Task: estimate the r²SCAN result for TiVCo in #63.
Answer: modulus of the vanadium nuclear quadrupole coupling e²Qq/h 2.12 MHz, V NQR frequency ν_NQR (highest line) 0.434 MHz, V_zz(Co) 1.23 ×10²¹ V/m², asymmetry parameter η of the Co EFG tensor 0.56, modulus of the cobalt nuclear quadrupole coupling e²Qq/h 12.5 MHz and Co NQR frequency ν_NQR (highest line) 2.60 MHz

Task: estimate the r²SCAN result for BaMg6Ga2 in #123.
Answer: average Bader volume of Ba 28.8 Å^3, average Bader volume of Mg 17.8 Å^3 and average Bader volume of Ga 42.0 Å^3

Task: estimate the r²SCAN+rVV10 result for hexagonal VB2 (10-11) on top of hexagonal ZnS (10-10) [4H polytype] (remark: this method failed a lab check: work of separation).
Answer: work of separation 0.818 J/m^2

Q: What does r²SCAN + spin-orbit coupling give for La2PtO4 in #64 (remark: The undoped crystal's own electrons and holes change the coefficient by 10 μV/K or more up to 10¹⁸ per cm³ at 600 K and up to 10²⁰ at 900 K, and the second set's often at heavier doping and lower temperature too. Those values, of which some even have their sign reversed, hang on the gap, and on giving electrons and holes the same relaxation time. r2SCAN usually makes a gap too narrow. HSE06 gives these bands a gap of 1.76 eV)?
A: The undoped Seebeck coefficient α at 600 K (scattering rate ∝ DOS) is -555 μV K⁻¹ and the undoped Seebeck coefficient α at 900 K (scattering rate ∝ DOS) is -410 μV K⁻¹.

Q: What does r²SCAN+rVV10 give for Eu2OI2 in Ibam?
A: The C11 is 32.9 GPa, the C12 is 29.7 GPa, the C13 is 22.1 GPa, the C22 is 60.7 GPa, the C23 is 15.4 GPa and the C33 is 76.0 GPa.

Q: What does r²SCAN+rVV10 give for C17H13NO in #2?
A: The average Bader volume of C is 10.7 Å^3, the average Bader volume of H is 6.2 Å^3, the average Bader volume of O is 17.3 Å^3 and the average Bader volume of N is 13.3 Å^3.

Task: estimate the r²SCAN result for Y2PdAl3 in P63/mmc.
Answer: incompressibility 95 GPa

Q: What does HSE06 give for CdH2Cl2 in #12?
A: The calculated band-gap energy is 5.5 eV.

Q: What does r²SCAN+rVV10 give for Rb6IBr5 in #12?
A: The phonon free energy at 50 K is 11 meV/atom, the phonon free energy at 100 K is 0.0 meV/atom, the phonon free energy at 200 K is -38 meV/atom, the phonon free energy at 298 K is -88 meV/atom, the phonon free energy at 600 K is -285 meV/atom and the phonon free energy at 1000 K is -608 meV/atom.

Q: What does HSE06 give for the (100) face of InGa2As2Sb in #119 (film 8.4 angstroms in thickness)?
A: The calculated band-gap energy is 1.2 eV.

Q: What does r²SCAN + spin-orbit coupling give for holes in Sr3CaSe4 in #65?
A: The Seebeck coefficient at 300 K and a carrier concentration of 1e+18 cm⁻³ is 500 μV K⁻¹, the Seebeck coefficient at 300 K and a carrier concentration of 1e+19 cm⁻³ is 304 μV K⁻¹, the Seebeck coefficient at 300 K and a carrier concentration of 1e+20 cm⁻³ is 129 μV K⁻¹ and the Seebeck coefficient at 300 K and a carrier concentration of 1e+21 cm⁻³ is 40 μV K⁻¹.

Task: estimate the r²SCAN result for Y4Pd3Al16 in #123.
Answer: incompressibility 97 GPa

Q: What does GGA-PBEsol give for Fe3NiCo2 in #65?
A: The incompressibility is 216 GPa.

Task: estimate the r²SCAN result for Fe3Rh4 in #139.
Answer: unscreened plasma energy of the conduction electrons 5.25 eV, minimum unscreened ħω_p over polarizations 4.32 eV, lowest plasmon energy 8.81 eV, plasmonic figure of merit −ε′/ε″ at 633 nm 0.31, solar-weighted absorptance of an optically thick sample 35 % and visible light transmittance of a 10 nm film 18 %

Q: What does r²SCAN give for Cu2MnSiS4 in #31 (T = 600 K)?
A: The frequency at 50% cumulative lattice thermal conductivity for 100 nm grains is 45 cm⁻¹ and the frequency at 90% cumulative lattice thermal conductivity for 100 nm grains is 78 cm⁻¹.

Q: What does PBEsol + spin-orbit coupling give for Sc4SbS2 in #63?
A: The intrinsic resistivity at 300 K is 72 μΩ-cm.